Calculated properties

PET-OMat-S (machine-learned potential) predicts that Bi2Ni2Pd2Zr3Sb2 [Pm] has a conventional cell volume (11 atoms) of 232.9 Å³.
r²SCAN+D3 gives rocksalt VO a conventional cell volume of 76.56 Å³ and a number of formula units Z of 4.
PBEsol gives BaInSnH [P3m1] a conventional cell volume (4 atoms) of 101.7 Å³ and a volume per atom of 25.43 Å³.
PET-MAD-S 1.6 (machine-learned potential) gives VNbN2 [P3m1] a conventional cell volume of 47.27 Å³, a number of atoms in the cell of 4 and a volume per atom of 11.82 Å³.
r2SCAN predicts that ZnHg3S3Te [Pm] has a conventional cell volume of 212.7 Å³, a number of atoms in the cell of 8 and a volume per atom of 26.59 Å³.
HSE06 gives Bi3Al3KCs2H3 [R3] a conventional cell volume (hexagonal axes) of 1052 Å³ and a number of formula units Z of 3.
MEAM (force field) gives NiCo [P4/mmm] a conventional cell volume (Z = 3) of 65.94 Å³ and a volume per atom of 10.99 Å³.
PET-OMat-S (machine-learned potential) predicts that K3TaV2O9 [P4/mmm] has a conventional cell volume (15 atoms) of 180.8 Å³.